We ran r2SCAN on Ni9Sn in No. 65 and found that its formation enthalpy is 0.0 eV atom⁻¹. We ran r2SCAN on TbTl in No. 63 and found that its density is 10.59 g/cm^3 and its total DOS at the Fermi energy is 0.76 per eV per atom. We ran a learned potential, Reuss's bound at 300 K, on a structure that the potential relaxed and DFT didn't on GeHoPd2 in No. 62 and found that its Reuss-averaged bulk modulus BR at 300 K (ML potential) is 126.3 GPa. We ran HSE06 on BaBeO6Si2 in No. 1 and found that its calculated VBM–CBM gap is 7.2 eV.